Crystal; Symmetry; Theory; Result
triclinic SnCs₃PSe₇; P1̄, #2; r²SCAN+rVV10; "V_zz(Sn) 11.9 ×10²¹ V/m²; quadrupole asymmetry parameter for tin 1; V_zz(P) 2.95 ×10²¹ V/m²; quadrupole asymmetry parameter for phosphorus 0.46"
orthorhombic V₂ZnS₄; Ima2, #46; r2SCAN; "V_zz(Zn) 3.57 ×10²¹ V/m²; quadrupole asymmetry parameter for zinc 0.57; size of the Zn NMR quadrupolar coupling C_Q 10.5 MHz; highest Zn NQR frequency 2.99 MHz"
orthorhombic SnAl₅La₁₂; Immm, #71; r2SCAN; "V_zz(Sn) -7.28 ×10²¹ V/m²; quadrupole asymmetry parameter for tin 0.90"
hexagonal MoNbSe₄; P6̄m2, #187; r²SCAN+rVV10; "V_zz(Nb) -7.64 ×10²¹ V/m²; quadrupole asymmetry parameter for niobium 0.03; size of the Nb NMR quadrupolar coupling C_Q 59.1 MHz; highest Nb NQR frequency 9.85 MHz; V_zz(Mo) -8.10 ×10²¹ V/m²; quadrupole asymmetry parameter for molybdenum 0.00"